{"formula": "NbS3-I", "sg": "P-1", "xc": "r2SCAN+rVV10", "elastic constant (C11) [GPa]": 141, "elastic constant (C12) [GPa]": 20.3, "elastic constant (C13) [GPa]": 9.4, "elastic constant (C22) [GPa]": 187, "elastic constant (C23) [GPa]": 24.3, "elastic constant (C33) [GPa]": 51.4}